Computed values

Compound, Space group, System, Theory, Result
La3In5, Cmcm, -, HSE06 hybrid DFT, D(E) averaged from about 0.4 eV below to about 0.4 eV above E_F 0.583 states/eV per atom; shear modulus (VRH average) 21.33 GPa; modulus of elasticity (Hill average) 56.51 GPa; Poisson's ratio (Hill) 0.325
orthorhombic Y8C2BiPb3, Amm2, +1.6% (001) biaxial strain, DFT (PBEsol), D(E) averaged from about 0.4 eV below to about 0.4 eV above E_F 0.441 states/eV per atom; E_strained − E_unstrained 6.507 meV per atom; mean in-plane stress (negative in compression) 2.461 GPa
tetragonal Sc5Pd4Au, P4/mmm, -, DFT (PBEsol), D(E) averaged from about 0.4 eV below to about 0.4 eV above E_F 0.753 states/eV per atom
tetragonal Y6InAgZn4, I4/mmm, -, DFT (PBEsol), D(E) averaged from about 0.4 eV below to about 0.4 eV above E_F 0.866 states/eV per atom
rhombohedral IrSn, R-3m, -, SCAN, D(E) averaged from about 0.4 eV below to about 0.4 eV above E_F 0.563 states/eV per atom
Pd8Zn3, C2/m, -, r2SCAN meta-GGA, D(E) averaged from about 0.4 eV below to about 0.4 eV above E_F 0.721 states/eV per atom
Sc4CS3, I4/mmm, "Se substituting for S (site 2 of 2), 1 in 12", DFT (PBEsol), D(E) averaged from about 0.4 eV below to about 0.4 eV above E_F 0.340 states/eV per atom
hexagonal Ti11SbAl4C8, P-6m2, middle dopant pair, HSE06 hybrid DFT, D(E) averaged from about 0.4 eV below to about 0.4 eV above E_F 0.269 states/eV per atom